Calculated properties

We ran r2SCAN on YAlV2O8 in I-4 and found that its softest optical mode frequency at q = 0 (negative if unstable) is -177.8 1/cm, its ⟨ε_∞⟩ is 5.062, its n_∞ (orientational average) is 2.250 and its birefringence Δn (n_e − n_o) is -0.146.
When TiRuFeGe in F-43m (uniaxial [001] strain of +3%) is calculated with HSE06, the softest optical mode frequency at q = 0 (negative if unstable) is 213.4 1/cm.
When FeGaO3 in P6_3/mmc is calculated with r2SCAN (remark: not the ground state), the softest optical mode frequency at q = 0 (negative if unstable) is 93.40 1/cm.
We ran HSE06 on NbNi4 in I4/m and found that its softest optical mode frequency at q = 0 (negative if unstable) is 175.9 1/cm.
When D022 ZrAl3 in I4/mmm is calculated with PBEsol, the softest optical mode frequency at q = 0 (negative if unstable) is 135.6 1/cm.
When Sn2HfO4 in P4_2/mbc (at the lattice parameters of Sn2TiO4) is calculated with r2SCAN, the softest optical mode frequency at q = 0 (negative if unstable) is 24.94 1/cm.
When HgHfF6 in R-3 is calculated with PBEsol (remark: doubtful), the softest optical mode frequency at q = 0 (negative if unstable) is 44.89 1/cm.
We ran PET-OMat-S (machine-learned potential) on cubic Ni4N (-2.4% biaxial strain in (001), no Poisson relaxation) and found that its softest optical mode frequency at q = 0 (negative if unstable) is 88.06 1/cm.
When Mg2Zn2STe3 in Pmm2 (+2% uniaxial strain along [100]) is calculated with PBEsol, the softest optical mode frequency at q = 0 (negative if unstable) is 45.20 1/cm.
When CdZn3Se4 in R3m (+2.4% biaxial strain in the (11-20) plane) is calculated with PBEsol, the softest optical mode frequency at q = 0 (negative if unstable) is 34.85 1/cm.
We ran PET-OMat-S+D3(BJ) (machine-learned potential) on CdGa4P4Te in R3m and found that its softest optical mode frequency at q = 0 (negative if unstable) is 20.61 1/cm.
When NbAuAl2 in P4/mmm (+2% biaxial strain in the (100) plane) is calculated with PET-OMat-S (machine-learned potential), the softest optical mode frequency at q = 0 (negative if unstable) is 91.13 1/cm.
When TiNbGaAl in Pmmm (+1% biaxial strain in the (100) plane) is calculated with PET-OMat-S (machine-learned potential), the softest optical mode frequency at q = 0 (negative if unstable) is 159.6 1/cm.
When ordered In0.5Ga0.5N in P3m1 (uniaxial [0001] strain of -3%) is calculated with PBEsol, the softest optical mode frequency at q = 0 (negative if unstable) is 106.2 1/cm.
When Ga7N2P4As in R3m is calculated with PBEsol, the softest optical mode frequency at q = 0 (negative if unstable) is 41.55 1/cm.
When ordered Cs1.5Rb0.5S in P-4m2 is calculated with PBEsol, the softest optical mode frequency at q = 0 (negative if unstable) is 37.96 1/cm, the ⟨ε_∞⟩ is 3.560, the n_∞ (orientational average) is 1.887 and the birefringence Δn (n_e − n_o) is 0.000.
When Cr4Pd in Fmmm is calculated with r2SCAN, the softest optical mode frequency at q = 0 (negative if unstable) is -85.47 1/cm.
We ran PBEsol on Mo2PtNi in P4/mmm and found that its softest optical mode frequency at q = 0 (negative if unstable) is 126.0 1/cm.
We ran PBEsol on Ti2RhAl3 in P3m1 and found that its softest optical mode frequency at q = 0 (negative if unstable) is 52.48 1/cm, its phonon contribution to the basal-plane electrical resistivity at 300 K is 31.74 μΩ·cm, its e-ph resistivity at 300 K (I ∥ c) is 241.4 μΩ·cm, its λ_e-ph is 0.393 and its average distance an electron travels between collisions at 300 K is 5.029 nm.
When Sr3TaVO8 in R3m (on the lattice of Sr3VAsO8) is calculated with PBEsol, the softest optical mode frequency at q = 0 (negative if unstable) is -146.4 1/cm, the ⟨ε_∞⟩ is 3.900, the n_∞ (orientational average) is 1.975 and the birefringence Δn (n_e − n_o) is 0.025.
We ran optPBE-vdW on Ag2HgGeS3Te in Cm (-1.5% biaxial strain in the (001) plane) and found that its softest optical mode frequency at q = 0 (negative if unstable) is 14.67 1/cm.
We ran PBEsol on Ni5SiAs in P4/mmm and found that its softest optical mode frequency at q = 0 (negative if unstable) is 148.8 1/cm.
When Bi2In2STe5 in R3m is calculated with r2SCAN+rVV10, the softest optical mode frequency at q = 0 (negative if unstable) is 14.88 1/cm.
We ran PET-MAD-S 1.6 (machine-learned potential) on BaAu2GaGe in I-4m2 and found that its softest optical mode frequency at q = 0 (negative if unstable) is 58.33 1/cm.
When Ge5Si3 in R3m (+2.4% uniaxial strain along [11-20], other dimensions held) is calculated with HSE06, the softest optical mode frequency at q = 0 (negative if unstable) is 63.06 1/cm.
We ran HSE06 on InCl in P6_3/mmc and found that its softest optical mode frequency at q = 0 (negative if unstable) is -73.65 1/cm.
When In2Ga3P3As2 in R3m ((11-20) biaxial strain, ε = +0.5%) is calculated with PBEsol, the softest optical mode frequency at q = 0 (negative if unstable) is 37.55 1/cm.
When rocksalt GaTe (+2.25% shear, axes [001] and [110]) is calculated with r2SCAN, the softest optical mode frequency at q = 0 (negative if unstable) is 65.90 1/cm.
When CsIrS2 in P-3m1 is calculated with LDA, the softest optical mode frequency at q = 0 (negative if unstable) is 61.76 1/cm.
We ran PBEsol on V4SiC2P in P-6m2 and found that its softest optical mode frequency at q = 0 (negative if unstable) is 151.0 1/cm, its phonon contribution to the basal-plane electrical resistivity at 300 K is 28.08 μΩ·cm, its e-ph resistivity at 300 K (I ∥ c) is 31.78 μΩ·cm, its λ_e-ph is 0.497 and its average distance an electron travels between collisions at 300 K is 4.045 nm.
When ordered InP0.8Sb0.2 in Cm (uniaxial [100] strain of +2%) is calculated with PBEsol, the softest optical mode frequency at q = 0 (negative if unstable) is 40.73 1/cm.
We ran rVV10 on orthorhombic CuGeO3 ((001) biaxial strain, ε = +0.5%) (remark: not the ground state) and found that its softest optical mode frequency at q = 0 (negative if unstable) is 56.50 1/cm.